Computed values

With HSE, we obtain for TiSi3O8 (space group P2, no. 3) a volume of the conventional unit cell (Z = 3) of 518.4 Å³.